Simulation summary

| Crystal | Space group | Method | Remark | Result |
|---|---|---|---|---|
| CsBaSrO6I | R3 | r²SCAN | doubtful | hole mass (harmonic mean over directions) 3.142 m_e |
| LISe (LiInSe2) | P-4m2 | LMBJ | - | hole mass (harmonic mean over directions) 0.661 m_e |
| AgCuCdSnSeS3 | P1 | r²SCAN | - | hole mass (harmonic mean over directions) 0.248 m_e; highest zone-centre vibration of the computed cell 316.4 cm⁻¹; energy of mixing from AgCuCdSnSe4 and AgCuCdSnS4 in the I-4 structure 1.784 meV/atom |
| Ga6InP7 | I-4m2 | PBEsol | - | hole mass (harmonic mean over directions) 0.214 m_e; shear modulus (Hill average) 48.83 GPa; Young's modulus (Hill average) 122.2 GPa; elastic constant C11 155.7 GPa; elastic constant C12 30.03 GPa |